First-principles data

formula & symmetry & functional & remark & result \\
\hline
C$_{12}$H$_{13}$NO & P2$_1$ & r2SCAN+rVV10 & - & elastic stiffness C44 6.7 GPa; elastic stiffness C55 8.6 GPa; elastic stiffness C66 7.1 GPa; elastic stiffness C15 2.1 GPa; elastic stiffness C25 -0.1 GPa; elastic stiffness C35 2.8 GPa \\
Sc8C4N & R-3m & r2SCAN meta-GGA & - & elastic stiffness C11 243 GPa; elastic stiffness C12 65.3 GPa; elastic stiffness C13 44.8 GPa; elastic stiffness C33 207 GPa; elastic stiffness C44 55.2 GPa; elastic stiffness C14 11.3 GPa \\
C$_{12}$H$_{26}$Br$_2$N$_2$O$_2$ & P-1 & r2SCAN+rVV10 & - & elastic stiffness C24 -2.6 GPa; elastic stiffness C25 2.8 GPa; elastic stiffness C26 -1.7 GPa; elastic stiffness C34 -2.7 GPa; elastic stiffness C35 3.5 GPa; elastic stiffness C36 -3.7 GPa \\
Ni$_3$Cu$_4$Zn$_2$ & C2/m & r2SCAN meta-GGA & - & elastic stiffness C11 258 GPa; elastic stiffness C12 149 GPa; elastic stiffness C13 110 GPa; elastic stiffness C22 216 GPa; elastic stiffness C23 152 GPa; elastic stiffness C33 253 GPa \\
Ti$_7$Mn$_2$ & C2/m & r2SCAN meta-GGA & - & elastic stiffness C46 -8.6 GPa \\
Ba3Ag8In3 & C2/m & r2SCAN meta-GGA & - & elastic stiffness C44 24.4 GPa; elastic stiffness C55 14.5 GPa; elastic stiffness C66 16.5 GPa; elastic stiffness C15 -3.0 GPa; elastic stiffness C25 2.0 GPa; elastic stiffness C35 -2.8 GPa \\
WO(PO4) & P212121 & r2SCAN+U and HSE06 & - & elastic stiffness C44 57.1 GPa; elastic stiffness C55 52.0 GPa; elastic stiffness C66 71.4 GPa \\
CaGaSbO$_5$ & C2/c & r2SCAN meta-GGA & elastically unstable & elastic stiffness C44 24.5 GPa; elastic stiffness C55 88.3 GPa; elastic stiffness C66 14.3 GPa; elastic stiffness C15 52.6 GPa; elastic stiffness C25 11.2 GPa; elastic stiffness C35 -7.9 GPa \\
FeCoRuGe & F-43m & r2SCAN meta-GGA & - & elastic stiffness C11 287 GPa; elastic stiffness C12 193 GPa; elastic stiffness C44 119 GPa \\
YMnFeO$_5$ & Pbam & r2SCAN+U & - & elastic stiffness C11 224 GPa; elastic stiffness C12 122 GPa; elastic stiffness C13 129 GPa; elastic stiffness C22 365 GPa; elastic stiffness C23 114 GPa; elastic stiffness C33 367 GPa \\
SrCu2Si & R-3m & r2SCAN meta-GGA & - & elastic stiffness C11 179 GPa; elastic stiffness C12 51.3 GPa; elastic stiffness C13 21.4 GPa; elastic stiffness C33 110 GPa; elastic stiffness C44 17.2 GPa; elastic stiffness C14 0.8 GPa \\
SrPdSn$_2$ & Cmcm & r2SCAN meta-GGA & - & elastic stiffness C11 83.7 GPa; elastic stiffness C12 47.0 GPa; elastic stiffness C13 28.6 GPa; elastic stiffness C22 107 GPa; elastic stiffness C23 61.4 GPa; elastic stiffness C33 109 GPa \\
HfPTe & Immm & r2SCAN meta-GGA & - & elastic stiffness C11 170 GPa; elastic stiffness C12 27.7 GPa; elastic stiffness C13 65.2 GPa; elastic stiffness C22 116 GPa; elastic stiffness C23 52.6 GPa; elastic stiffness C33 156 GPa \\
Nb4ZnC2As & P-6m2 & r2SCAN meta-GGA & - & elastic stiffness C11 334 GPa; elastic stiffness C12 94.7 GPa; elastic stiffness C13 125 GPa; elastic stiffness C33 276 GPa; elastic stiffness C44 132 GPa \\
Ba$_2$RhN & P4/mmm & r2SCAN+rVV10 & - & elastic stiffness C11 88.3 GPa; elastic stiffness C12 21.1 GPa; elastic stiffness C13 18.4 GPa; elastic stiffness C33 245 GPa; elastic stiffness C44 9.0 GPa; elastic stiffness C66 19.6 GPa \\
C$_2$H$_6$N$_2$S & P-1 & r2SCAN+rVV10 & - & elastic stiffness C45 -2.4 GPa; elastic stiffness C46 -1.3 GPa; elastic stiffness C56 3.8 GPa \\
VRu$_2$Zn & P4/mmm & r2SCAN meta-GGA & - & elastic stiffness C11 372 GPa; elastic stiffness C12 181 GPa; elastic stiffness C13 190 GPa; elastic stiffness C33 294 GPa; elastic stiffness C44 97.9 GPa; elastic stiffness C66 132 GPa \\
C6H7N3OS & P-1 & r2SCAN+rVV10 & - & elastic stiffness C44 15.2 GPa; elastic stiffness C55 4.4 GPa; elastic stiffness C66 9.8 GPa; elastic stiffness C14 -4.6 GPa; elastic stiffness C15 2.0 GPa; elastic stiffness C16 -0.3 GPa \\
Sc4Pd3Zn2 & C2/m & r2SCAN meta-GGA & - & elastic stiffness C44 37.2 GPa; elastic stiffness C55 26.0 GPa; elastic stiffness C66 48.1 GPa; elastic stiffness C15 -0.4 GPa; elastic stiffness C25 -5.2 GPa; elastic stiffness C35 -5.5 GPa \\
NaH3Se2O6 & P21/c & r2SCAN meta-GGA & - & elastic stiffness C44 18.7 GPa; elastic stiffness C55 21.7 GPa; elastic stiffness C66 12.7 GPa; elastic stiffness C15 0.7 GPa; elastic stiffness C25 -3.2 GPa; elastic stiffness C35 -6.8 GPa \\
C$_{15}$H$_{10}$BF$_2$NO & P-1 & r2SCAN+rVV10 & - & elastic stiffness C11 17.7 GPa; elastic stiffness C12 8.9 GPa; elastic stiffness C13 8.9 GPa; elastic stiffness C22 33.9 GPa; elastic stiffness C23 9.6 GPa; elastic stiffness C33 32.5 GPa \\
Fe6NiPt & Cmmm & r2SCAN meta-GGA & - & elastic stiffness C11 232 GPa; elastic stiffness C12 173 GPa; elastic stiffness C13 175 GPa; elastic stiffness C22 302 GPa; elastic stiffness C23 95.4 GPa; elastic stiffness C33 298 GPa \\
ZnScInTe$_3$ & Cmcm & r2SCAN+rVV10 & - & elastic stiffness C11 73.9 GPa; elastic stiffness C12 23.6 GPa; elastic stiffness C13 12.1 GPa; elastic stiffness C22 40.8 GPa; elastic stiffness C23 11.4 GPa; elastic stiffness C33 72.3 GPa \\
CaFeNiGe2 & I-4m2 & r2SCAN meta-GGA & - & elastic stiffness C11 160 GPa; elastic stiffness C12 42.4 GPa; elastic stiffness C13 65.1 GPa; elastic stiffness C33 148 GPa; elastic stiffness C44 52.4 GPa; elastic stiffness C66 44.3 GPa \\